In1 S1 Y2 (#166)
functional: PET-OMat-S (machine-learned potential)
volume of the unit cell (hexagonal axes): 301.7 Å³
number of atoms in the cell: 12

Ag1 Au1 Sb2 (#65)
functional: GGA-PBE
unit cell volume (Z = 2): 190.0 Å³
volume per atom: 23.75 Å³

Ca2Mg3Zn (R-3m)
functional: AM05
volume of the unit cell (hexagonal axes, 18 atoms): 454.2 Å³

Fe3 Ni3 Pd2 Pt4 (#10)
functional: PET-OMat-S (machine-learned potential)
unit cell volume (Z = 1): 163.4 Å³

indium arsenate (#152)
functional: MACE-MPA-0 (machine-learned potential)
unit cell volume: 312.1 Å³
number of atoms in the cell: 18
volume per atom: 17.34 Å³

Cd2 S1 Se1 (#156)
functional: PET-OMat-S (machine-learned potential)
volume of the unit cell: 112.0 Å³
number of formula units Z: 1

Co1 Fe1 Pt1 (#12)
functional: GGA-PBEsol
unit cell volume (Z = 4): 151.0 Å³

O6 Si2 Ti1 (#5)
functional: r²SCAN
unit-cell volume (Z = 2): 257.9 Å³
volume per atom: 14.33 Å³

S1 Te1 Zr1 (#6)
functional: r2SCAN+rVV10
unit-cell volume (6 atoms): 150.7 Å³

Ag1 Cd1 K1 S1 Se1 (#2)
functional: WC
remark: doubtful: it relaxed to a cell whose proportions differ from the given one's by over 8%
unit-cell volume (Z = 2): 263.6 Å³

C1 Fe1 Li2 (#191)
functional: r²SCAN
unit cell volume: 47.72 Å³
number of formula units Z: 1

Co3RuSi8 (Pm-3m)
functional: MACE-MPA-0 (machine-learned potential)
unit cell volume: 161.4 Å³
number of formula units Z: 1